Computed values

At the r2SCAN level, Ga<sub>4</sub>BP<sub>5</sub> [R3m] (9 GPa) (remark: doubtful) shows a CBM effective mass of 0.26 m₀.
According to r2SCAN, AuK<sub>2</sub>H [R-3m] (remark: doubtful) has a CBM effective mass of 0.45 m₀.
According to r2SCAN, Sc<sub>3</sub>Ga<sub>2</sub>N<sub>5</sub> [C2/m] has a CBM effective mass of 0.42 m₀.
At the PBEsol level, Mg<sub>2</sub>AsP<sub>7</sub> [P1] (remark: doubtful: the gap is so narrow that the bands may be inverted) shows a CBM effective mass of 0.37 m₀.
According to r2SCAN+rVV10, C15H14N2O3 [C2/c] has a CBM effective mass of 2.70 m₀.
At the r2SCAN level, Mg4Sn4Te3SSe4 [P1] (remark: doubtful) shows a CBM effective mass of 0.32 m₀.
According to AK13, barium aluminum tantalate [Fm-3m] (remark: doubtful) has a CBM effective mass of 1.12 m₀.
At the r2SCAN level, MgHoDyS<sub>4</sub> [Imma] shows a CBM effective mass of 0.47 m₀.